Formula  Symmetry  System  Functional  Remark  Result  experiment
rhombohedral B$_{4}$C  -  holes in the valence band  r2SCAN + spin-orbit coupling  -  Seebeck coefficient at 600 K (doping 1e+18 per cm³) 724 μV/K; Seebeck coefficient at 600 K (doping 1e+19 per cm³) 526 μV/K; Seebeck coefficient at 600 K (doping 1e+20 per cm³) 327 μV/K; Seebeck coefficient at 600 K (doping 1e+21 per cm³) 134 μV/K  -
CdSb-type ZnSb  -  -  HSE06 hybrid DFT  -  calculated band gap 0.55 eV  band gap = 0.5 eV (orthorhombic, indirect)
junction between β-Al$_{0.75}$In$_{0.25}$GaO$_{3}$ and β-Al$_{0.25}$Ga$_{1.75}$O$_{3}$, (010) orientation, at the in-plane lattice constant of β-Ga$_{2}$O$_{3}$  -  -  a dielectric-dependent hybrid + spin-orbit coupling  -  electron barrier from the first layer into the second -0.256 eV; calculated first layer's gap 5.541 eV; calculated second layer's gap 5.240 eV  -
AgSnF$_{6}$  P$\bar{1}$  -  r2SCAN meta-GGA  -  density of states within about 0.2 eV of the Fermi level 0.610 states/eV per atom  -
Mg$_{6}$Se$_{5}$S  C2/m  V$_{\mathrm{Mg}}$, lattice site 8j, frac. coords. 0.24 0.34 0.75, grown under conditions where the defect forms most readily  r2SCAN with HSE06 band edges  -  formation energy with Fermi level at valence band top (charge +2) 0.97 eV; formation energy with Fermi level at valence band top (charge 0) 2.09 eV; formation energy with Fermi level at valence band top (charge -1) 2.36 eV; formation energy with Fermi level at valence band top (charge -2) 3.01 eV  -
KNa2CeI6  No. 146  -  r2SCAN+U  -  magnetisation 0.027 T  -
In3GaO6  Ia-3  interstitial O, in the growth that favours it most  r2SCAN with HSE06 band edges  -  formation energy with Fermi level at valence band top (charge +1) 1.88 eV; formation energy with Fermi level at valence band top (charge 0) 2.80 eV; formation energy with Fermi level at valence band top (charge -1) 4.94 eV; formation energy with Fermi level at valence band top (charge -2) 6.78 eV  -
ZB GaAs  -  S$_{\mathrm{As}}$–Te$_{\mathrm{As}}$ center  HSE06 hybrid DFT  the host may rearrange around S_As–Te_As(0)  binding energy (positive if they attract) (Fermi level at the conduction band's bottom) 0.03 eV; binding energy (positive if they attract) (between neutral defects) 0.03 eV  -